Calculated properties

## indium nitride (InN)
PET-OMAD-S (machine-learned potential) results
unit cell volume (Z = 2): 62.12 Å³

## Pd-Cu-Cd-In compound PdCu4Cd4In (R3m, rhombohedral)
DFT-r2SCAN results
conventional cell volume (hexagonal axes, Z = 3): 483.3 Å³
volume per atom: 16.11 Å³

## AlB2-type ZrB2
r²SCAN+rVV10 results
unit cell volume (3 atoms): 30.72 Å³

## 15R-ZnS
Stillinger-Weber (force field) results
unit cell volume (hexagonal axes, 30 atoms): 592.5 Å³

## AuGaCl4 (C2/m)
PBE+D3(BJ) results
volume of the unit cell (12 atoms): 281.3 Å³

## LaWN3 (Pnma)
DFT-r2SCAN results
cell volume (20 atoms): 253.4 Å³

## GeSnO4 (Cmmm, orthorhombic)
AM05 results
conventional cell volume: 130.2 Å³
number of formula units Z: 2
volume per atom: 10.85 Å³

## NaB12N12(N3) (Amm2, orthorhombic)
r²SCAN+rVV10 results
cell volume (56 atoms): 547.1 Å³

## Cd3ZnS3Se (R3m, rhombohedral)
DFT-PBEsol results
volume of the unit cell (hexagonal axes): 576.2 Å³
number of atoms in the cell: 24

## In3GaTe2SeS (Cm, monoclinic)
PET-OMAD-S+D3(BJ) (machine-learned potential) results
unit cell volume: 459.8 Å³
number of formula units Z: 2

## lanthanum cobalt antimonide (LaCoSb2) (I4/mmm, tetragonal)
DFT-r2SCAN results
unit cell volume: 396.3 Å³
number of atoms in the cell: 16
volume per atom: 24.77 Å³

## helvine (Be3Mn4Si3O12S)
rev-vdW-DF2 results
conventional cell volume (Z = 2): 564.9 Å³
volume per atom: 12.28 Å³

## platinum germanide (Pt2Ge) (P6_3/mmc, hexagonal)
DFT-r2SCAN results
unit-cell volume: 101.3 Å³
number of formula units Z: 2
volume per atom: 16.89 Å³

## Co-Ni compound Co5Ni7 (Cmmm, orthorhombic)
DFT-r2SCAN results
conventional cell volume: 253.7 Å³
number of atoms in the cell: 24
volume per atom: 10.57 Å³

## Sc-Ru-In compound Sc4Ru3In (P4/mmm, tetragonal)
DFT-r2SCAN results
cell volume V (Z = 1): 141.2 Å³

## Hf3Si3N8 (R3)
PET-MAD-S 1.6+D3(BJ) (machine-learned potential) results
volume of the unit cell (hexagonal axes, Z = 3): 480.2 Å³

## Ca2HfZrO6 (C2/m)
vdW-DF3-opt1 results
conventional cell volume: 247.8 Å³
number of formula units Z: 2
volume per atom: 12.39 Å³

## NbSi2C3 (P3m1, trigonal)
DFT-r2SCAN results
cell volume V: 139.0 Å³
number of atoms in the cell: 12

## Mg2Si2PSbAs2 (C2, monoclinic)
SevenNet-l3i5 (machine-learned potential) results
cell volume: 396.6 Å³
number of atoms in the cell: 16

## MgMn8Si10O30 (P1)
DFT-HSE06 results
conventional cell volume: 568.9 Å³
number of atoms in the cell: 49

## Co3GeTe4 (I-42m, tetragonal)
DFT-HSE06 results
remark: doubtful
unit-cell volume: 488.8 Å³
number of atoms in the cell: 16

## Nb-Rh compound Nb3Rh7 (C2/m, monoclinic)
SevenNet-0 (machine-learned potential) results
unit cell volume: 305.5 Å³
number of atoms in the cell: 20
volume per atom: 15.28 Å³

## Pb2Mg2SeSTe2 (Pm, monoclinic)
PET-MAD-S 1.6 (machine-learned potential) results
unit cell volume: 217.5 Å³
number of formula units Z: 1
volume per atom: 27.19 Å³

## AgRuF7 (Cm)
DFT-r2SCAN results
cell volume (36 atoms): 666.0 Å³